DFT results

| Crystal | Symmetry | Functional | Result |
|---|---|---|---|
| tetragonal ordered Rb0.5Li0.5GaS2 | I-4 | DFT (r2SCAN) | frequency of the lowest Γ-point optical mode (negative values denote imaginary frequencies) 63.69 cm^-1 |
| monoclinic NaHP2O6 | C2/c | DFT (r2SCAN) | m_e* at 24° from c 0.54 m₀; electron effective mass m_e* along the b direction 0.58 m₀; conduction-band effective mass at 19° from [101] 0.59 m₀ |